Q: What does r2SCAN give for Ir3RhY2Si4 (space group P-4m2)?
A: The nearest neighbours (Ir–Si) is 2.39 Å, the nearest neighbours (Rh–Si) is 2.39 Å and the nearest neighbours (Y–Si) is 3.11 Å.

Task: estimate the r2SCAN result for Fe4Y3B4C3 (space group I4/mmm).
Answer: nearest neighbours (B–C) 1.47 Å, nearest neighbours (Fe–B) 2.20 Å and nearest neighbours (Y–C) 2.46 Å

Q: What does r2SCAN+U give for VMg4O5 (space group I4/m)?
A: The nearest neighbours (Mg–O) is 2.08 Å and the nearest neighbours (V–O) is 2.12 Å.

Task: estimate the r2SCAN+rVV10 result for CuLa7Br12 (space group R-3).
Answer: nearest neighbours (La–Cu) 2.87 Å and nearest neighbours (La–Br) 3.02 Å